{"formula": "Zr2FeSi2", "sg": "C2/m", "xc": "r²SCAN", "heat of formation [eV per atom]": -0.80}
{"formula": "C10H7ClN4O7", "sg": "P-1, no. 2", "xc": "r²SCAN+SOC", "valence-band spin splitting [meV]": 0.00, "k-linear spin-splitting coefficient of the valence band [eV Å]": 0.00, "conduction-band spin splitting [meV]": 0.00, "SOC-induced spin-splitting parameter α (conduction band) [eV Å]": 0.00}
{"formula": "barium gold antimonide Ba3Au4Sb4", "sg": "C2/m, no. 12", "xc": "HSE", "calculated E_gap with SO coupling [eV]": 0.00}
{"formula": "intermetallic In4Bi", "sg": "Cmce, no. 64", "xc": "r²SCAN+rVV10", "density of states at the Fermi level [per eV per atom]": 0.44}
{"formula": "intermetallic Hf2AuAl2", "sg": "P4/mbm, no. 127", "xc": "r²SCAN", "absolute value of eQV_zz/h at the aluminum nucleus [MHz]": 5.25, "highest-frequency Al NQR line [MHz]": 1.57}
{"formula": "PbI4", "sg": "I-42m", "xc": "HSE06+D3", "calculated energy gap [eV]": 1.80}
{"formula": "intermetallic La4Pt3Ni", "sg": "Pmm2, no. 25", "xc": "WC", "density of states within about 0.4 eV of the Fermi energy [states/eV per atom]": 0.757}
{"formula": "yttrium iridium gallium silicide Y2Ir4GaSi3", "sg": "P-4m2, no. 115", "xc": "r²SCAN", "bulk modulus K [GPa]": 187}
{"formula": "LaHBrCl", "sg": "R3m, no. 160", "xc": "r²SCAN+rVV10", "me* in the ab plane [m₀]": 4.0, "electron effective mass along c [m₀]": 17}
{"formula": "intermetallic Li3Co4Al5", "sg": "P4/mmm, no. 123", "xc": "r²SCAN", "mean surface energy of the equilibrium morphology [J/m^2]": 0.96, "relative area of the most exposed facet family in the Wulff construction [%]": 62, "Wulff shape flatness": 3.32, "elongation of the Wulff polyhedron": 1, "ECS sphericity": 0.73}
{"formula": "La3NiGeS7", "sg": "P1", "xc": "r²SCAN", "largest local spin moment inside an integration sphere [μ_B]": 1.02}
{"formula": "intermetallic Ag2PdPt5", "sg": "Amm2, no. 38", "xc": "PET-OMAD-S (machine-learned potential)", "Voigt–Reuss–Hill shear modulus [GPa]": 57.35, "E_Hill [GPa]": 157.7, "ω_max(Γ) of the simulation cell [cm^-1]": 206.8, "ΔE_mix vs. Amm2 Ag3Pt5 and Amm2 Pd3Pt5 [meV/atom]": -4.667, "ν_VRH": 0.375, "longitudinal wave velocity of the polycrystalline aggregate [km/s]": 4.032}
{"formula": "intermetallic LaIrIn2", "sg": "Cmcm, no. 63", "xc": "r²SCAN", "bulk modulus K [GPa]": 90}
{"formula": "intermetallic CoPt3", "sg": "Pmmm, no. 47", "xc": "GGA-PBEsol", "lattice parameter a [Å]": 2.707, "unit cell dimension b [Å]": 3.804, "unit-cell edge length c [Å]": 5.475}
{"formula": "a-In–Ga–Zn–O (14.3 at.% In, 14.3 at.% Ga, 14.3 at.% Zn and 57.1 at.% O)", "case": "substitutional osmium on the indium site", "xc": "HSE", "remark": "this method missed its lab check; a learned potential made the glass", "standard deviation over sites of the vertical charge transition level above the VBM, charge +3 to +2 [eV]": 0.31, "standard deviation over sites of the vertical charge transition level above the VBM, charge +1 to +2 [eV]": 0.40, "standard deviation over sites of the vertical charge transition level above the VBM, charge 0 to +1 [eV]": 0.42}
{"formula": "Y6BiO12", "sg": "R-3", "xc": "HSE", "calculated energy gap [eV]": 1.52}
{"formula": "Lu7Nb8CrC16", "sg": "P-1", "xc": "r²SCAN", "shear elastic modulus [GPa]": 169, "E-modulus [GPa]": 402}
{"formula": "intermetallic V3Mo4", "sg": "R-3, no. 148", "case": "substitutional chromium on the molybdenum site (next to 2 Mo and 6 V), sublattice concentration 1/16", "xc": "HSE", "density of states within about 0.4 eV of the Fermi energy [states/eV per atom]": 0.587}
{"formula": "intermetallic Sc2CoSn6", "sg": "Cmmm, no. 65", "xc": "r²SCAN", "principal component of the electric field gradient at the scandium site [×10²¹ V/m²]": -0.41, "EFG asymmetry parameter η at the Sc site": 0.67, "absolute value of eQV_zz/h at the scandium nucleus [MHz]": 2.16, "highest-frequency Sc NQR line [MHz]": 0.442, "principal component of the electric field gradient at the cobalt site [×10²¹ V/m²]": 0.62, "EFG asymmetry parameter η at the Co site": 0.08}
{"formula": "C17H13ClCuN4O4", "sg": "P-1", "xc": "r²SCAN+rVV10", "valence band edge splitting ΔEv between spin channels [eV]": 0.16, "CBM offset between the two spin channels [eV]": 0.08}
{"formula": "lead aluminum oxide Pb2Al2O5", "sg": "Immm, no. 71", "xc": "HSE", "heat of formation [eV per atom]": -1.83}
{"formula": "BaSnTeO6", "sg": "P312, no. 149", "xc": "r²SCAN", "second-order elastic constant C11 [GPa]": 204, "second-order elastic constant C12 [GPa]": 100, "second-order elastic constant C13 [GPa]": 50.6, "second-order elastic constant C33 [GPa]": 105, "second-order elastic constant C44 [GPa]": 34.7, "second-order elastic constant C15 [GPa]": -15.2}
{"formula": "ZnSiN2", "sg": "R-3m, no. 166", "xc": "HSE", "electron band mass [m₀]": 0.41}
{"formula": "BaAgSeF", "sg": "P4/nmm, no. 129", "case": "CB electrons", "xc": "HSE06+SOC", "Seebeck coefficient at 900 K and a carrier concentration of 1e+18 cm⁻³ [uV/K]": -497, "Seebeck coefficient at 900 K and a carrier concentration of 1e+19 cm⁻³ [uV/K]": -302, "Seebeck coefficient at 900 K and a carrier concentration of 1e+20 cm⁻³ [uV/K]": -129}